First-principles data

SrLaFe2O6 [R32] by r²SCAN+U -> abs. cross section per particle volume (small sphere in water, 400–700 nm) 7.0 μm²/μm³, abs. cross section per particle volume (small sphere in water, 700–1350 nm) 16 μm²/μm³
Ba2Cu2O3 [C2/m], electrons by r²SCAN+SOC -> peak thermoelectric power factor per relaxation time at room temperature 11 ×10¹⁰ W/(m K² s), peak thermoelectric power factor per relaxation time at 600 K 30 ×10¹⁰ W/(m K² s), peak thermoelectric power factor per relaxation time at 900 K 44 ×10¹⁰ W/(m K² s)
Ag1 Sr2 Zn1 [Amm2] by GGA-PBEsol -> compression modulus 29 GPa
Au1 Cu4 Ho1 [F-43m] by r²SCAN -> N(EF) with SOC 0.54 per eV per atom